compound & space group & method & number of electrons per f.u. not assigned to any atom \\
\hline
N1 Sb2 Sr6 & P2$_1$/c, #14 & r2SCAN+rVV10 & 0.84 \\
Ga1 Sc3 Zn1 & Cmcm, #63 & r²SCAN & 0.25 \\
Cu2 In1 Y5 & I4/mcm, #140 & r²SCAN & 0.12 \\
Au6 Ba12 Mg1 & Im$\bar{3}$, #204 & r²SCAN & 0.72 \\